DFT results

KRaBiTeO6 in P4/nmm was studied in r2SCAN, where its minimum Te–O interatomic distance equals 1.93 Å, its minimum Bi–O interatomic distance equals 2.18 Å, its minimum Ra–O interatomic distance equals 3.00 Å and its minimum K–O interatomic distance equals 3.01 Å.
Within r2SCAN+rVV10 with HSE06 band edges, O vacancy in Ba2OTe in P4/nmm (remark: further charges may be stable) is found to have a full width at half maximum of the emission band at 300 K for hole capture at charge +1 of 0.35 eV.